DFT results

DFT (r2SCAN) gives tetragonal CuZn₂AlSe₄ (#121) (300 K) a median free path (heat carriers) of 160 nm, a median speed (heat carriers) of 2.3 km/s and a median lifetime (heat carriers) of 59 ps.